DFT (r2SCAN) predicts that Li2HfZrRh2Ge2 (P-4m2) has a hull distance of 0.0 meV per atom, a cohesive energy of 5.02 eV atom⁻¹, a theoretical density of 8.82 g/cm^3 and a DFT+SOC formation energy of -0.792 eV atom⁻¹.
r2SCAN+rVV10 predicts that LaOF(001) covered by AgCl(100) has an interface separation energy of 0.86 J/m2, a d_min (film–substrate) of 2.31 Å and an interface dipole of -0.64 eV.